Simulation summary

Crystal  Space group  Case  Functional  Remark  Result
GeSiS4  I-4  S vacancy  r2SCAN with HSE06 band edges  -  emission width at 300 K (electron capture at charge +2) 0.45 eV
In2O3  Pbcn  -1.5% uniaxial strain along [010]  r2SCAN+D4  -  static dielectric constant 13
AuAg₃  P6₃/mmc, hexagonal  -  DFT (r2SCAN)  -  formation energy -0.1 eV/atom
Cs₂Cu₂Sb₂Se₅  P-1, triclinic  -  r2SCAN+rVV10  -  hole mass (along a) 0.48 m_e; hole mass (at 5° from c) 28 m_e
nickel monogermanide  P6₃/mmc, hexagonal  -  DFT (r2SCAN)  -  percent change of axes for 1 percent of volume (a) 0.36; percent change of axes for 1 percent of volume (c) 0.29
ordered Hf₂In₀.₅Al₀.₅  P-6m2, hexagonal  -  DFT-LDA  -  lowest optical phonon at the zone centre (negative if imaginary) 57.11 cm⁻¹
OsTeSe  P2₁3, cubic  -  DFT (r2SCAN)  -  calculated least direct gap 0.38 eV
SrCaGe  Pnma, orthorhombic  -  r2SCAN+SOC  The undoped crystal's own electrons and holes change the coefficient by 10 μV/K or more up to 10¹⁸ per cm³ at 600 K and up to 10¹⁹ at 900 K, and the second set's often at heavier doping and lower temperature too. Those values, of which some even have their sign reversed, hang on the gap, and on giving electrons and holes the same relaxation time. r2SCAN usually makes a gap too narrow  undoped Seebeck coefficient (a, 600 K) 176 μV/K; undoped Seebeck coefficient (b, 600 K) -454 μV/K; undoped Seebeck coefficient (b, 900 K) -323 μV/K; undoped Seebeck coefficient (c, 600 K) -610 μV/K; undoped Seebeck coefficient (c, 900 K) -446 μV/K
Sc₈ZrN₆  R-3, rhombohedral  -  linear response in r2SCAN  -  electron-phonon coupling λ 0.25
BaFeNiAs₂  I-4m2, tetragonal  -  DFT (r2SCAN)  -  states at the Fermi level 0.60 per eV per atom
Ti₂CrIr  P4/mmm, tetragonal  -  DFT (r2SCAN)  -  permittivity at 633 nm (ε1) 7.9; permittivity at 633 nm (ε2) 31
Be₄(P₂S₆)₃  C2/m, monoclinic  -  r2SCAN+rVV10  -  energy above hull 7 meV/atom; cohesive energy 3.79 eV/atom; density 2.30 g/cm³